Calculated properties

| Crystal | Symmetry | System | Functional | Result |
|---|---|---|---|---|
| InSc2Y3N6 | Pmm2 | - | GGA-PBEsol | energy of formation -1.57 eV/atom |
| Cs3Sb2Br3Cl6 | P-3m1 | - | r²SCAN+rVV10 | energy above hull 13 meV/atom; cohesive energy 3.03 eV/atom; density 3.78 g/cm³; formation energy with spin-orbit coupling -1.574 eV/atom |
| Ca2SF2 | P-3m1 | shear strain of +4.5% between the [0001] and [1-100] directions | LDA | energy relative to the unstrained cell 5.612 meV/atom; shear stress 2.457 GPa |
| Fe2CoPd3 | P2/m | - | HSE | volume 14.4 Å³/atom |
| Al3Cu2Co | P4/mmm | - | r²SCAN+SOC | density of states within about 0.2 eV of the Fermi level 0.172 states/eV per atom; largest spin moment on one atom 0.872 μB; largest orbital moment on one atom, in size 0.023 μB |
| Cu2MnSiS4 | Pmn21 | Sb substituting for S (site 2 of 3), 1 in 16 | LDA | net spin moment of the cell 19 μB; largest spin moment on one atom 4.575 μB |
| SnSr2BaN | P4/mmm | - | HSE | energy of formation -0.56 eV/atom |
| LaIrAs2 | Cmcm | - | r²SCAN | states at the Fermi level 0.30 per eV per atom |